DFT results

Compound; Symmetry; Theory; Remark; Magnetic moment [μB/formula unit]
trigonal CoMo2Ru; No. 156; LDA; another spin order may be lower; 0.73
tetragonal AgAl3Fe2; No. 123; N12; other calculations of this phase find no net moment; 0.55
trigonal F2O6P2V; No. 147; mBEEF; another spin order may be lower; 1.00
B2 calcia; -; r²SCAN+rVV10; -; 0.00
L12-ordered CoNi3; -; r²SCAN; -; 4.18
orthorhombic BiNaS4Sr2; No. 65; r²SCAN; -; 0.00
triclinic Cu8FeGa7O16; No. 1; HSEsol; the magnetic order is undecided; 5.00
SrGa2UCl8; P2/m; r²SCAN+rVV10; -; 2.00
orthorhombic Cd3K2Te4; No. 62; r²SCAN+rVV10; -; 0.00
tetragonal CsPZn; No. 129; r²SCAN+rVV10; -; 0.00
rhombohedral As2NbS2; No. 160; r²SCAN+D3; -; 0.00
orthorhombic FeKO6Te; No. 74; r²SCAN+rVV10; -; 0.00
orthorhombic Co3Ni13; No. 38; r²SCAN; -; 15.11
inverse Heusler CoFe2Si; -; HSEsol; -; 6.10
tetragonal CoFe3Mn3Pt; No. 99; GGA-PBEsol; "doubtful; another spin order may be lower"; 5.69
K2O2; I41/acd; GGA-PBE; -; 0.00